DFT results

formula, symmetry, experimental value, functional, bulk modulus B_0 [GPa]
rhombohedral NaAc₃CdO₆ (sodium actinium cadmium oxide), R3̄c, -, r2SCAN, 103
MgCd4Se3Te2, R3m, -, PBEsol, 45
monoclinic Cs₄HCl₂Br, P2/m, -, PET-OMAD-S+D3(BJ) (machine-learned potential), 15
orthorhombic Ti₂CrGe₆ (titanium chromium germanide), C222, -, r2SCAN, 108
trigonal CaMnTeO₆, P312, -, r2SCAN+U, 116
orthorhombic RuIrNi₄Si₆ (ruthenium iridium nickel silicide), Pmm2, -, PBEsol, 211
tetragonal Zr-In-Ga compound ZrIn₂Ga, I4/mmm, -, PBEsol, 96
Ag3P11, Cm, -, r2SCAN, 59
FeCo3, P-1, -, r2SCAN, 201
tetragonal CsRh₄Ge₂As, P4/nmm, -, r2SCAN, 57
CaTiN2, Pmmn, -, r2SCAN, 131
rhombohedral Mn-Ni-Al compound MnNi₄Al₃, R3̄m, -, r2SCAN, 170
monoclinic Ag₃V₄S₈ (silver vanadium sulfide), Cm, -, r2SCAN, 72
monoclinic NaNi₂AlO₆ (sodium nickel aluminum oxide), Cc, -, r2SCAN+U+rVV10, 83
sulvanite-type Cu₃TaSe₄, P4̄3m, -, r2SCAN, 38
Ti2ReB2, P4/mbm, -, PBEsol, 268
tetragonal Hf-Zr-Al compound Hf₂ZrAl₂, P4/mbm, -, r2SCAN, 118
Ta₄AlC₃ MAX phase, -, bulk modulus 261 GPa (high-pressure X-ray diffraction), PBE0, 260
trigonal Pd-Cu-Zn compound Pd₃Cu₂Zn, P3̄m1, -, r2SCAN, 170
Y3Ni4Al2, C2/m, -, r2SCAN, 100
CsTbS2, P63/mmc, -, r2SCAN+rVV10, 48
RbKNaAs, P63mc, -, PET-MAD-S 1.6 (machine-learned potential), 15
orthorhombic Fr₃RbBrCl₃, Amm2, -, PET-MAD-S 1.6 (machine-learned potential), 11
trigonal Mg-Zn-Bi compound Mg₂ZnBi₂, P3m1, -, r2SCAN+rVV10, 44
trigonal Y-Pt-Cd compound Y₃PtCd₂, P3̄m1, -, SevenNet-0 (machine-learned potential), 75
monoclinic BaAgSi₂P₃, P2₁/m, -, PBEsol, 41
cubic Ba₂BiInO₆ (barium bismuth indium oxide), Fm3̄m, -, r2SCAN+rVV10, 137
tetragonal Sr₅Ge₂Si, I4/mcm, -, r2SCAN, 33
tetragonal K₂TlGaTe₄ (potassium thallium gallium telluride), I4̄2m, -, r2SCAN+rVV10, 22
rhombohedral Cu₂Ge₂Te₃, R3̄m, -, r2SCAN, 58
rocksalt PrN, -, -, r2SCAN, 142
trigonal Hg₄Po₃Te, P3₁21, -, r2SCAN+rVV10, 27